First-principles data

With DFT-r2SCAN, we obtain for Pt9Cr2Hf (space group P4/mmm) a density of states at the Fermi energy including spin-orbit interaction of 0.95 per eV per atom and a cohesive energy including spin-orbit coupling of 5.53 eV per atom. Calculations on ordered Ta0.5Nb2.5Sb (space group P-4m2) with DFT-r2SCAN yield a density of states at the Fermi energy including spin-orbit interaction of 0.31 per eV per atom. Calculations on Al3PtHf2 (space group P6_3/mmc) with DFT-r2SCAN yield a density of states at the Fermi energy including spin-orbit interaction of 0.58 per eV per atom and a cohesive energy including spin-orbit coupling of 5.49 eV per atom. Calculations on AgRhBaSb2 (space group P4/nmm) with r2SCAN+rVV10 yield a density of states at the Fermi energy including spin-orbit interaction of 0.37 per eV per atom. Calculations on Sn5Cr3Li4O16 (space group Cm) with r2SCAN+U yield a density of states at the Fermi energy including spin-orbit interaction of 0.02 per eV per atom. Calculations on AuCoTi4 (space group P4/mmm) with DFT-r2SCAN yield a density of states at the Fermi energy including spin-orbit interaction of 0.55 per eV per atom. Calculations on Mg3Ga2Sn2 (space group C2/m) with DFT-r2SCAN yield a density of states at the Fermi energy including spin-orbit interaction of 0.29 per eV per atom. With r2SCAN+rVV10, we obtain for Bi5Pd3Sr2 (space group Cmc2_1) a density of states at the Fermi energy including spin-orbit interaction of 0.39 per eV per atom. Calculations on Th4CSe3 (space group Cmmm) with DFT-r2SCAN yield a density of states at the Fermi energy including spin-orbit interaction of 0.65 per eV per atom. Calculations on MoRhPdPt (space group P4mm) with DFT-r2SCAN yield a density of states at the Fermi energy including spin-orbit interaction of 0.76 per eV per atom. Calculations on Y8SiTe3Se3 (space group R-3m) with r2SCAN+rVV10 yield a density of states at the Fermi energy including spin-orbit interaction of 0.46 per eV per atom. Calculations on Nb2Pt9Zn (space group P4/mmm) with DFT-r2SCAN yield a density of states at the Fermi energy including spin-orbit interaction of 0.21 per eV per atom and a cohesive energy including spin-orbit coupling of 5.64 eV per atom. With DFT-r2SCAN, we obtain for CaRuIrGe2 (space group I-4m2) a density of states at the Fermi energy including spin-orbit interaction of 0.49 per eV per atom. Calculations on Zn2Au2MgCa (space group P-3m1) with DFT-r2SCAN yield a density of states at the Fermi energy including spin-orbit interaction of 0.37 per eV per atom. With DFT-r2SCAN, we obtain for OsPb2Na2O6 (space group C2/m) a density of states at the Fermi energy including spin-orbit interaction of 0.14 per eV per atom. Calculations on Au2FeZr6 (space group P-62m) with DFT-r2SCAN yield a density of states at the Fermi energy including spin-orbit interaction of 1.04 per eV per atom. Calculations on PaCe3Rb4S8 (space group R-3m) with r2SCAN+rVV10 yield a density of states at the Fermi energy including spin-orbit interaction of 0.56 per eV per atom. Calculations on WTi (space group P4/nmm) with DFT-r2SCAN yield a density of states at the Fermi energy including spin-orbit interaction of 0.84 per eV per atom and a cohesive energy including spin-orbit coupling of 6.10 eV per atom. Calculations on Ir4TaCa2Ge3 (space group P-4m2) with DFT-r2SCAN yield a density of states at the Fermi energy including spin-orbit interaction of 0.49 per eV per atom. Calculations on ReFeBa2O6 (space group I4/mmm) with r2SCAN+U yield a density of states at the Fermi energy including spin-orbit interaction of 0.20 per eV per atom. With DFT-r2SCAN, we obtain for Au4AgPt4 (space group I4/mmm) a density of states at the Fermi energy including spin-orbit interaction of 0.60 per eV per atom. Calculations on Au4AgMg2La (space group R-3m) with DFT-r2SCAN yield a density of states at the Fermi energy including spin-orbit interaction of 0.38 per eV per atom. Calculations on HfCu (space group P4/nmm) with DFT-r2SCAN yield a density of states at the Fermi energy including spin-orbit interaction of 0.55 per eV per atom and a cohesive energy including spin-orbit coupling of 5.11 eV per atom. With DFT-r2SCAN, we obtain for Ba4AgAuO (space group Cmcm) a density of states at the Fermi energy including spin-orbit interaction of 0.65 per eV per atom.